Computed values

| formula | symmetry | method | remark | result |
|---|---|---|---|---|
| MgF2 | Pa-3 | PBEsol | - | cell volume V 120.6 Å³; number of formula units Z 4; volume per atom 10.05 Å³ |
| Fr2CsBiH2F4 | I4/mmm, tetragonal | SCAN+rVV10 | - | cell volume V (Z = 2) 500.2 Å³ |
| Nb5Cr2 | R-3m | r2SCAN | - | cell volume V (hexagonal axes, 21 atoms) 337.6 Å³; volume per atom 16.08 Å³ |
| hafnium cobalt germanide (HfCoGe) | Pnma, orthorhombic | PBEsol | - | cell volume V 176.6 Å³; number of formula units Z 4 |
| Hg3S2I2 | Imma | r2SCAN+rVV10 | - | cell volume V (56 atoms) 1751 Å³; volume per atom 31.27 Å³ |
| SrPtAl2 intermetallic | R3m, rhombohedral | MS2 | - | cell volume V (hexagonal axes) 280.4 Å³; number of atoms in the cell 12 |
| hexagonal diamond Si | - | Tersoff (force field) | - | cell volume V 80.14 Å³; number of atoms in the cell 4 |
| lanthanum copper nickel oxide (LaCu3Ni4O12) | Im-3, cubic | r2SCAN | - | cell volume V (40 atoms) 376.0 Å³ |
| rubidium scandium bromide (RbScBr3) | P63/mmc, hexagonal | r2SCAN+rVV10 | - | cell volume V (10 atoms) 305.2 Å³; volume per atom 30.52 Å³ |
| cubic Li3Bi | - | optB88-vdW | - | cell volume V 299.5 Å³; number of formula units Z 4 |
| Rb2V2Br5Cl | Amm2 | HSE06 | not the ground state | cell volume V (20 atoms) 627.2 Å³ |
| zincochromite (ZnCr2O4) | - | PBE+U | - | cell volume V (Z = 8) 598.1 Å³ |